{"formula": "titanium dioxide", "sg": "No. 152", "xc": "rigid-ion Morse (force field)", "volume of the conventional unit cell (9 atoms) [Å³]": 172.7}
{"formula": "CaHf2O5", "sg": "No. 9", "xc": "r2SCAN meta-GGA", "cell volume (32 atoms) [Å³]": 412.5}
{"formula": "Sr3Zr3Sn2C2", "sg": "No. 115", "xc": "DFT (PBEsol)", "cell volume V (Z = 1) [Å³]": 227.1, "volume per atom [Å³]": 22.71}
{"formula": "PtCo3Al4", "sg": "No. 123", "xc": "r2SCAN meta-GGA", "cell volume V (Z = 1) [Å³]": 96.43}
{"formula": "thallium gallium disulfide", "sg": "No. 23", "xc": "DFT-LDA", "unit cell volume (16 atoms) [Å³]": 349.2}
{"formula": "La3Sn2Si", "sg": "No. 12", "xc": "r2SCAN meta-GGA", "conventional cell volume [Å³]": 725.5, "number of atoms in the cell": 24}
{"formula": "Ga4N3P", "sg": "No. 187", "xc": "r2SCAN+D3(BJ)", "conventional cell volume [Å³]": 141.2, "number of atoms in the cell": 8, "volume per atom [Å³]": 17.65}
{"formula": "NdBC", "sg": "No. 107", "xc": "DFT (PBEsol)", "unit cell volume (Z = 2) [Å³]": 92.41}
{"formula": "Mg2CdPd3Zn2", "sg": "Immm", "xc": "mBEEF", "conventional cell volume [Å³]": 247.5, "number of formula units Z": 2, "volume per atom [Å³]": 15.47}
{"formula": "Ca4LaTe5", "sg": "No. 166", "xc": "r2SCAN+rVV10", "unit cell volume (hexagonal axes) [Å³]": 966.6, "number of atoms in the cell": 30, "volume per atom [Å³]": 32.22}
{"formula": "YP2O6F", "sg": "C2/m", "xc": "r2SCAN meta-GGA", "cell volume [Å³]": 541.2, "number of atoms in the cell": 40}
{"formula": "NbRh6Ga", "sg": "P4/mmm", "xc": "DFT (PBEsol)", "unit cell volume (8 atoms) [Å³]": 111.4}
{"formula": "ZrMo2O8", "sg": "Pmn21", "xc": "r2SCAN meta-GGA", "unit cell volume (Z = 2) [Å³]": 398.9}
{"formula": "GaYSb2", "sg": "P3m1", "xc": "DFT (PBE)", "unit-cell volume (4 atoms) [Å³]": 144.8}
{"formula": "Ga2Al2B3Sb7", "sg": "No. 160", "xc": "r2SCAN meta-GGA", "unit cell volume (hexagonal axes) [Å³]": 1023, "number of atoms in the cell": 42}
{"formula": "Rb2Ho2HfS6", "sg": "No. 12", "xc": "r2SCAN+rVV10", "unit cell volume [Å³]": 605.0, "number of formula units Z": 2}
{"formula": "Mg3YLu3Co2", "sg": "No. 6", "xc": "DFT (PBEsol)", "volume of the unit cell [Å³]": 198.2, "number of atoms in the cell": 9}
{"formula": "GaIn2N3", "sg": "No. 63", "xc": "GFN1-xTB (tight binding)", "cell volume V (24 atoms) [Å³]": 363.8, "volume per atom [Å³]": 15.16}
{"formula": "SrSnS2", "sg": "Pm", "xc": "r2SCAN meta-GGA", "unit cell volume (Z = 1) [Å³]": 103.8, "volume per atom [Å³]": 25.94}
{"formula": "NiSi", "sg": "Pmmn", "xc": "DFT (PBE)", "unit-cell volume (4 atoms) [Å³]": 46.80}
{"formula": "PbCdCl4", "sg": "P4/mmm", "xc": "DFT-LDA", "volume of the conventional unit cell [Å³]": 145.2, "number of formula units Z": 1}
{"formula": "Sr2Co2GaGe", "sg": "No. 99", "xc": "SevenNet-l3i5 (machine-learned potential)", "cell volume V [Å³]": 141.5, "number of atoms in the cell": 6, "volume per atom [Å³]": 23.58}
{"formula": "SnGe2Si5", "sg": "P-42m", "xc": "DFT (PBEsol)", "unit cell volume [Å³]": 177.9, "number of atoms in the cell": 8}
{"formula": "NbMn2P12", "sg": "C2/c", "xc": "r2SCAN+rVV10", "cell volume (Z = 4) [Å³]": 890.4}